GGA-PBE run on Al1 Co1 F6 [Fm-3m], no spin finished: ΔEf = -2.54 eV atom⁻¹